compound, space group, theory, magnetic moment per formula unit [μB]
Zr2OsTe2, "P-3m1, No. 164", r2SCAN+rVV10, 0.00